Simulation summary

crystal, symmetry, method, result
hcp Cd, #194, PBEsol+D3(BJ), unit cell volume 39.41 Å³; number of atoms in the cell 2
In₂Te₃, #156, PBE+D3(BJ), unit cell volume (5 atoms) 182.5 Å³